Computed values

Calculations on Ca2W3O8 (space group Cm) with r2SCAN+U + SOC yield a S (undoped, highest-σ direction, 900 K) of 120 μV/K, an intrinsic S at T = 900 K along the principal axis with the second-largest σ of 564 μV/K and a Seebeck coefficient α without doping (third most conductive axis, T = 900 K) of -545 μV/K.